DFT results

r²SCAN run on Y₂NiSb [Pnma, orthorhombic] finished: average Bader volume of Y = 18.2 Å³, average Bader volume of Ni = 20.3 Å³, average Bader volume of Sb = 40.1 Å³
r²SCAN run on Ti₆CTe [R3̄m, rhombohedral] finished: average Bader volume of Ti = 14.7 Å³, average Bader volume of C = 14.3 Å³, average Bader volume of Te = 28.6 Å³
r2SCAN+rVV10 run on BaCu₂SiSe₄ [I222, orthorhombic] finished: average Bader volume of Ba = 27.2 Å³, average Bader volume of Cu = 16.9 Å³, average Bader volume of Si = 8.3 Å³, average Bader volume of Se = 32.1 Å³
r2SCAN+rVV10 run on C₁₀H₈ClN [Pca2₁, orthorhombic] finished: average Bader volume of C = 10.2 Å³, average Bader volume of H = 6.4 Å³, average Bader volume of N = 15.6 Å³, average Bader volume of Cl = 29.6 Å³
r²SCAN run on Ni₂Rh₂GeSi [Pmc2₁, orthorhombic] finished: average Bader volume of Ni = 10.9 Å³, average Bader volume of Rh = 15.3 Å³, average Bader volume of Ge = 12.0 Å³, average Bader volume of Si = 9.8 Å³
r²SCAN run on Hf₂V₃Ge₄ [P2₁/c, monoclinic] finished: average Bader volume of Hf = 14.3 Å³, average Bader volume of V = 11.2 Å³, average Bader volume of Ge = 19.4 Å³
r²SCAN run on Rb₅IO₆ [C2/m, monoclinic] finished: average Bader volume of Rb = 26.1 Å³, average Bader volume of I = 8.9 Å³, average Bader volume of O = 16.2 Å³
r²SCAN run on La₂InGa₂ [Cmmm, orthorhombic] finished: average Bader volume of La = 25.3 Å³, average Bader volume of In = 34.8 Å³, average Bader volume of Ga = 23.6 Å³